First-principles data

| Compound | Space group | Case | Theory | Remark | Result |
|---|---|---|---|---|---|
| PmP2O6Br | P21 | - | r2SCAN+rVV10 | - | ρ 3.51 g/cm³; signed distance to the hull of all other phases (positive above) 59 meV atom⁻¹ |
| trigonal KSrBiBr6 | #149 | - | CAM-B3LYP | - | softest optical mode frequency at q = 0 (negative if unstable) 25.12 cm^-1 |
| tetragonal Ti4Si3GeS4 | #121 | - | PBEsol+DMFT | - | maximum dynamically screened moment of a d shell in the paramagnetic state 0.069 μ_B; largest instantaneous d-shell magnetic moment 1.558 μ_B; quasiparticle mass renormalization 1.130 |
| tetragonal Rh2GaAl | #123 | - | r2SCAN | - | electric field gradient V_zz at Rh -0.27 ×10²¹ V/m²; EFG asymmetry parameter η at the Rh site 0.00; electric field gradient V_zz at Ga -0.83 ×10²¹ V/m²; EFG asymmetry parameter η at the Ga site 0.00; magnitude of C_Q(Ga) 3.44 MHz; Ga NQR frequency ν_NQR (highest line) 1.72 MHz |
| monoclinic Sc4SeS5 | #12 | V_Se center, in the growth regime where the defect forms most readily | r2SCAN with HSE06 band edges | further charges may be stable | midgap formation energy 1.13 eV |
| tetragonal V15MoFe4 | #123 | - | r2SCAN | - | ρλ along the worst axis 12.9 ×10⁻¹⁶ Ω m²; current spin polarisation P -32 % |
| orthorhombic VF4 | #53 | - | r2SCAN+U+rVV10 | - | energy of exfoliation 14.3 meV Å⁻² |
| PdB₂O₄ | #122 | Er replacing Pd, Wyckoff site 4a, (x, y, z) = (0, 0, 0), atomic chemical potentials minimizing the defect formation energy | r2SCAN with HSE06 band edges | further charges may be stable | midgap formation energy 1.30 eV |
| tetragonal CsIn3 | #119 | - | r2SCAN | - | In–In nearest-neighbor distance 2.80 Å; distance between the nearest cesium and indium atoms 4.02 Å; Cs–Cs nearest-neighbor distance 4.16 Å |
| Ti2GaC MAX phase | #194 | temp. 300 K | r2SCAN | - | 50% thermal conductivity accumulation frequency 68 cm^-1; 90% thermal conductivity accumulation frequency 239 cm^-1 |
| monoclinic Hf2FeGe | #11 | - | r2SCAN | - | plasma frequency ω_p 2.02 eV; Fermi-surface rms average of v_F 2.46 ×10⁵ m/s; λ × ρ_0 31.8 ×10⁻¹⁶ Ω m²; min. plasma freq. 1.54 eV; ħω_p (max) 2.41 eV; ρλ product along the best axis 24.1 ×10⁻¹⁶ Ω m² |
| rhombohedral Li2Ni3SbO8 | #148 | - | r2SCAN+U | - | nickel site moment 0.99 μ_B |
| Ga0.75V1.25O3 | #15 | configurationally random alloy | r2SCAN+U | - | formation energy per atom -2.4 eV/atom |
| Y2Te3 | C2/c | - | r2SCAN+rVV10 | - | electron DOS mass m_de 0.49 m0; effective DOS N_c (T = 300 K) 8.6e+18 cm^-3; energy separation between the two lowest conduction bands 0.58 eV; hole eff. mass 0.43 m0; hole density-of-states effective mass 0.50 m0; effective density of states for holes at room temperature 8.8e+18 cm^-3 |
| Li3N (10-10)/Mg3BN3 (10-10) interface | - | - | r2SCAN+rVV10 | - | work of interfacial separation 1.16 J/m²; closest atomic contact across the interface 1.96 Å; interface dipole potential -0.291 eV |
| trigonal CsHgGa2I8 | #147 | - | r2SCAN+rVV10 | - | volume 42 A^3/atom |